DFT results

[r²SCAN with HSE06 band edges] YWN3 (space group P21/m, #11), native yttrium interstitial (Y(i)): number of unpaired electrons per defect of charge +3 = 0.00, number of unpaired electrons per defect of charge +2 = 1, number of unpaired electrons per defect of charge 0 = 1
[r²SCAN with HSE06 band edges] zinc-blende Ge0.5Si0.5 (space group F-43m, #216), barium-on-germanium substitution (Ba(Ge)) (remark: further charges may be stable): number of unpaired electrons per defect of charge 0 = 0.00, number of unpaired electrons per defect of charge -1 = 1, number of unpaired electrons per defect of charge -2 = 0.00
[r²SCAN with HSE06 band edges] scheelite LuVO4, vanadium vacancy (Vac(V)) (remark: further charges may be stable): number of unpaired electrons per defect of charge +2 = 1, number of unpaired electrons per defect of charge +1 = 0.00, number of unpaired electrons per defect of charge 0 = 1, number of unpaired electrons per defect of charge -1 = 0.00, number of unpaired electrons per defect of charge -2 = 1
[r²SCAN with HSE06 band edges] LiNbO3-type ZnGeO3, germanium-on-zinc antisite defect (Ge(Zn)) (remark: further charges may be stable): number of unpaired electrons per defect of charge +2 = 0.00, number of unpaired electrons per defect of charge +1 = 1
[r²SCAN+rVV10 with HSE06 band edges] MoSeS (space group P-6m2), F on S's site: number of unpaired electrons per defect of charge +1 = 0.00, number of unpaired electrons per defect of charge 0 = 1
[r²SCAN with HSE06 band edges] Ca2MgO3 (space group P-3m1), N on O's site, site 2d at 1/3 2/3 0.85: number of unpaired electrons per defect of charge +2 = 1, number of unpaired electrons per defect of charge +1 = 2, number of unpaired electrons per defect of charge 0 = 1, number of unpaired electrons per defect of charge -1 = 0.00
[r²SCAN with HSE06 band edges] SrCa(CO3)2 (space group Pmc21), Sr vacancy (remark: further charges may be stable): number of unpaired electrons per defect of charge 0 = 0.00, number of unpaired electrons per defect of charge -1 = 1, number of unpaired electrons per defect of charge -2 = 0.00
[r²SCAN with HSE06 band edges] SrS3 (space group P-421m, #113), interstitial hydrogen (H(i)): number of unpaired electrons per defect of charge +1 = 0.00, number of unpaired electrons per defect of charge 0 = 1, number of unpaired electrons per defect of charge -1 = 0.00
[r²SCAN with HSE06 band edges] 4H-SiC, nickel-on-carbon substitution (Ni(C)), 2a position with (x, y, z) = (0, 0, 0.19): number of unpaired electrons per defect of charge +2 = 0.00, number of unpaired electrons per defect of charge +1 = 1
[r²SCAN with HSE06 band edges] Ba2NH (space group R-3m), interstitial N (remark: further charges may be stable): number of unpaired electrons per defect of charge +3 = 0.00, number of unpaired electrons per defect of charge +2 = 1, number of unpaired electrons per defect of charge +1 = 2, number of unpaired electrons per defect of charge -1 = 0.00
[r²SCAN with HSE06 band edges] ZnSiAsP (space group I212121), As vacancy: number of unpaired electrons per defect of charge +1 = 0.00, number of unpaired electrons per defect of charge 0 = 1, number of unpaired electrons per defect of charge -1 = 0.00
[r²SCAN with HSE06 band edges] Sr2GaTaO6 (space group I4/m), N on O's site, site 4e at 0 0 0.25 (remark: further charges may be stable): number of unpaired electrons per defect of charge +3 = 2, number of unpaired electrons per defect of charge +2 = 1, number of unpaired electrons per defect of charge 0 = 1, number of unpaired electrons per defect of charge -1 = 0.00